Simulation summary

At the DFT-r2SCAN level, monoclinic PtNi3Fe2 [#12] shows a formation energy relative to the convex hull of 64 meV per atom, a cohesive energy Ec of 4.97 eV atom⁻¹, a density of states at the Fermi level of 0.72 per eV per atom, a bare electronic specific heat coefficient γ of 10.14 mJ/(mol K²), a mass density of 11.18 g/cm^3 and a DFT+SOC formation energy of -0.139 eV atom⁻¹.
At the DFT-r2SCAN level, tetragonal In3Y5 [#140] shows a formation energy relative to the convex hull of 0.0 meV per atom, a cohesive energy Ec of 4.03 eV atom⁻¹, a density of states at the Fermi level of 0.53 per eV per atom, a bare electronic specific heat coefficient γ of 10.08 mJ/(mol K²) and a mass density of 5.73 g/cm^3.